We ran DFT (PBEsol) on zincblende indium bismuthide and found that its cell volume V (8 atoms) is 303.8 Å³ and its volume per atom is 37.98 Å³.

When C2 Si1 Ti1 (P3m1, No. 156) is calculated with DFT (PBEsol), the cell volume (Z = 4) is 185.3 Å³.

When monoclinic dicopper tin trisulfide is calculated with DFT (PBE), the volume of the conventional unit cell is 494.8 Å³ and the number of atoms in the cell is 24.

When B2 AlRh (Pm-3m) is calculated with DFT (PBEsol), the unit cell volume is 26.51 Å³ and the number of atoms in the cell is 2.

When Hf1 O7 Ti1 Y2 (Cm, No. 8) is calculated with DFT (PBEsol), the conventional cell volume (22 atoms) is 335.9 Å³.

We ran PET-MAD-S 1.6 (machine-learned potential) on YAlN2 (R-3m) and found that its volume of the unit cell (hexagonal axes) is 136.5 Å³ and its number of atoms in the cell is 12.

When Hf1 S1 Se3 W1 (P3m1, No. 156) is calculated with rVV10, the unit cell volume (Z = 1) is 135.9 Å³ and the volume per atom is 22.65 Å³.

We ran DFT (PBEsol) on AgInSb (R3m) (remark: doubtful: it relaxed to a cell whose proportions differ from the given one's by over 8%) and found that its conventional cell volume (hexagonal axes) is 204.3 Å³ and its number of formula units Z is 3.

When Al2 Mo3 V6 Zn1 (Immm, No. 71) is calculated with DFT (PBEsol), the unit cell volume (Z = 2) is 331.4 Å³ and the volume per atom is 13.81 Å³.

When MgLa2Cu2 (P4/mbm) is calculated with r2SCAN meta-GGA, the volume of the unit cell is 246.2 Å³ and the number of atoms in the cell is 10.

We ran r2SCAN meta-GGA on As1 Ga4 In2 P5 (Cm, No. 8) and found that its unit cell volume (Z = 2) is 537.1 Å³.

We ran DFT-LDA on C1 Hf1 Zr1 (R3m, No. 160) and found that its unit-cell volume (hexagonal axes) is 143.5 Å³ and its number of formula units Z is 3.

We ran DFT (PBEsol) on pyrite-type ruthenium ditelluride and found that its conventional cell volume is 267.2 Å³, its number of atoms in the cell is 12 and its volume per atom is 22.26 Å³.

We ran r2SCAN meta-GGA on Na3SmTm2O6 (C2/m) and found that its unit-cell volume is 328.6 Å³ and its number of atoms in the cell is 24.

We ran r2SCAN meta-GGA on As2 Ba1 Co1 Rh1 (I-4m2, No. 119) and found that its unit-cell volume is 204.2 Å³, its number of formula units Z is 2 and its volume per atom is 20.42 Å³.

We ran HSE06 hybrid DFT on wurtzite BeS (P63mc) and found that its cell volume (4 atoms) is 57.28 Å³.